Computed values

According to HSE, In4Sn4Bi3Sb in P-43m has a computed Eg of 0.0 eV.
At the SevenNet-l3i5+D3(BJ) (machine-learned potential) level, cadmium diarsenide in I4122 shows a mean atomic volume of 25 A^3/atom.
According to r²SCAN, Al3BS6 in Pmn21 has an E_f of -1.0 eV atom⁻¹.
At the PET-OMat-S (machine-learned potential) level, magnesium disulfate in P-1 shows a mean atomic volume of 14 A^3/atom.